Calculated properties

1. KBiHf2O6 (Amm2), at 10 GPa: DFT (PBEsol) longest distance from Hf to its first shell of neighbours 2.083 Å, change in volume -5.694 %